formula	space group	system	method	remark	result
CaInVF6	P312, trigonal	-	HSEsol	-	incompressibility 33 GPa
CsTiSeS2	P-1, triclinic	-	r2SCAN+rVV10	-	centroid of the occupied S 3p PDOS (E_VBM = 0) -2.22 eV
Ca2RhPt3Si4	P-4m2, tetragonal	-	r²SCAN	-	free-carrier plasma frequency 4.23 eV; Fermi velocity v_F (rms) 6.18 ×10⁵ m/s; ρ_0 × λ 17.4 ×10⁻¹⁶ Ω m²; smallest principal plasma frequency 1.88 eV; largest intraband plasma frequency 5.00 eV; resistivity scaling figure of merit ρλ for the best axis 12.3 ×10⁻¹⁶ Ω m²
RbErZnTe3	Cmcm, orthorhombic	T = 300 K	r2SCAN+rVV10	-	median group velocity of heat-carrying phonons along the direction of highest thermal conductivity 1.2 km s⁻¹; median lifetime of heat-carrying phonons along the direction of highest thermal conductivity 11 ps
Rb3Ca2PbBr9	P-3m1, trigonal	-	r2SCAN+rVV10	-	Ca-site V_zz 0.061 ×10²¹ V/m²; Ca-site field-gradient asymmetry parameter 0.00; unsigned quadrupole coupling constant (QCC) of Ca 0.060 MHz; highest Ca NQR frequency 0.013 MHz; Pb-site V_zz -0.74 ×10²¹ V/m²; Pb-site field-gradient asymmetry parameter 0.00
HgPb2Br4	C2/m, monoclinic	-	GGA-PBEsol	-	softest optical mode frequency at q = 0 (negative if unstable) 16.62 1/cm
LiErGe	P-62m, hexagonal	p-type carriers	r2SCAN + SOC	The undoped crystal's own electrons and holes change the coefficient by 10 μV/K or more up to 10²⁰ per cm³ at 300 K, up to 10²⁰ at 600 K and up to 10²¹ at 900 K, and the second set's often at heavier doping and lower temperature too. Those values, of which some even have their sign reversed, hang on the overlap, and on giving electrons and holes the same relaxation time. r2SCAN can close a real gap. In the DFT code and without spin-orbit coupling, HSE06 gives these bands no gap	Seebeck coefficient α for a doping density of 1e+18/cm³ at 900 K -24 uV/K; Seebeck coefficient α for a doping density of 1e+19/cm³ at 900 K -22 uV/K; Seebeck coefficient α for a doping density of 1e+20/cm³ at 900 K 1 uV/K; Seebeck coefficient α for a doping density of 1e+21/cm³ at 900 K 83 uV/K
Ni2S3	R-3c, rhombohedral	-	r²SCAN	-	net magnetization 0.00 Bohr magnetons per atom
O-Al-Hf glass (25 at.% Al and 12.5 at.% Hf, balance O)	-	barium-on-aluminum substitution, site-averaged, E_F at the VBM, referenced to bcc Ba and fcc Al	r²SCAN	the same calculation in HSE06 failed its lab check; a learned potential made the glass	formation energy for q = 0 4.12 eV; formation energy for q = -1 4.64 eV
VPd	Pmma, orthorhombic	-	MS-B86bl	-	mean density of states in a window of roughly ±0.2 eV centred on E_F 1.169 states/eV per atom; average Fermi velocity 2.993 10⁵ m/s
Sr2Pd(OH)8	P2_1/c, monoclinic	-	HSE	-	calculated E_g 4.04 eV
Pd3Au4Cu (0 1 0) surface	C2/m, monoclinic	film thickness 6.0 Å	DFT-LDA	doubtful: the k-mesh, or the interpolation on it, may be too coarse	WF 5.55 eV